Compound, Space group, System, Functional, Calculated E_gap [eV]
CdV2O10P2, Fdd2, -, r2SCAN+U, 1.6
ordered In0.5Ga0.5P0.75Sb0.25, R3m, -, vdW-DF-C09, 0.0
Ti6NiSr18Si2O36, Fmmm, -, DFT-r2SCAN, 0.9
Ir2NiMg8, C2/m, -, DFT-r2SCAN, 0.0
Ni2CoWMoSi4, C2, C2 order with 100% unlike pairs, DFT-PBEsol, 0.0
Y3LiSi2O8F2, C2/c, -, DFT-HSE06, 7.2
CsHSO4, P21/m, -, DFT-HSE06, 7.6
C14H9IN4O2, P21, -, DFT-HSE06, 2.6